DFT results

formula & symmetry & theory & remark & result \\
\hline
Tl2TiBr5Cl & I4mm & r2SCAN+rVV10 & - & unit cell volume (18 atoms) 521.8 Å³ \\
tetragonal MoRuAu & I4mm & HSE & - & cell volume 92.97 Å³; number of atoms in the cell 6 \\
cubic ScMg$_3$ & Fm$\bar{3}$m & r²SCAN & - & cell volume 357.4 Å³; number of atoms in the cell 16 \\
tetragonal In$_5$AsSb$_4$ & I$\bar{4}$ & GGA-PBEsol & - & unit-cell volume 665.1 Å³; number of formula units Z 2; volume per atom 33.26 Å³ \\
monoclinic Au$_2$Ag$_5$ & C2/m & EAM (force field) & - & cell volume V (14 atoms) 236.0 Å³; volume per atom 16.86 Å³ \\
rhombohedral Tl$_3$BiF$_6$ & R3 & r2SCAN+rVV10 & - & cell volume V (hexagonal axes, Z = 3) 589.2 Å³; volume per atom 19.64 Å³ \\
Mn2O3Br & R-3m & GGA-PBE & - & unit cell volume (hexagonal axes) 488.5 Å³; number of atoms in the cell 36; volume per atom 13.57 Å³ \\
hexagonal lead chloride phosphate (Pb$_5$(PO$_4$)$_3$Cl) & P6$_3$/m & B3LYP & - & volume of the conventional unit cell 674.1 Å³; number of formula units Z 2; volume per atom 16.05 Å³ \\
cubic SrIrSi & P2$_1$3 & r2SCAN+D3(BJ) & - & volume of the conventional unit cell (Z = 4) 268.0 Å³; volume per atom 22.34 Å³ \\
orthorhombic RuSb$_2$Te & Immm & r2SCAN+rVV10 & - & unit cell volume 806.1 Å³; number of atoms in the cell 32 \\
Ta5Nb & Cmmm & r²SCAN & - & volume of the conventional unit cell 216.6 Å³; number of formula units Z 2; volume per atom 18.05 Å³ \\
rhombohedral AgCd$_2$Ga & R3m & LDA & - & conventional cell volume (hexagonal axes, 12 atoms) 221.3 Å³; volume per atom 18.44 Å³ \\
CoRhAu & P4/nmm & r²SCAN & doubtful & volume of the unit cell (Z = 2) 86.64 Å³ \\
orthorhombic dimagnesium silicate (Mg$_2$SiO$_4$) & Fddd & HSE & - & volume of the unit cell (Z = 8) 584.0 Å³ \\
beta-zirconium monosilicide & Cmcm & r2SCAN+SOC & - & unit cell volume 140.9 Å³; number of formula units Z 4 \\
TiTaMo4 & Cmmm & r²SCAN & - & volume of the conventional unit cell (Z = 2) 192.0 Å³; volume per atom 16.00 Å³ \\
rhombohedral BaMgCu$_2$ & R$\bar{3}$m & BEEF-vdW & - & volume of the unit cell (hexagonal axes, Z = 3) 308.7 Å³ \\
tetragonal Ni$_5$Pt$_4$ & I4/mmm & r²SCAN & - & cell volume V 231.5 Å³; number of formula units Z 2 \\
Nd2NiPtO6 & P21/c & PBE+U & - & volume of the conventional unit cell 249.0 Å³; number of formula units Z 2; volume per atom 12.45 Å³ \\
monoclinic Sn$_3$Si$_3$N$_8$ & Pm & PBEsol+D3(BJ) & - & cell volume 182.8 Å³; number of atoms in the cell 14 \\
rhombohedral ZnHfO$_3$ & R3c & CHGNet 0.3.0 (machine-learned potential) & - & unit cell volume (hexagonal axes) 353.4 Å³; number of formula units Z 6 \\
monoclinic Nb$_3$C$_2$ & C2/m & r²SCAN & - & volume of the unit cell 262.9 Å³; number of atoms in the cell 20 \\
tetragonal Ca$_4$Sn$_3$O$_{10}$ & I4/mmm & r²SCAN & - & volume of the conventional unit cell 452.6 Å³; number of atoms in the cell 34; volume per atom 13.31 Å³ \\
HgAlSI & P3m1 & r²SCAN & - & unit cell volume 121.7 Å³; number of atoms in the cell 4; volume per atom 30.43 Å³ \\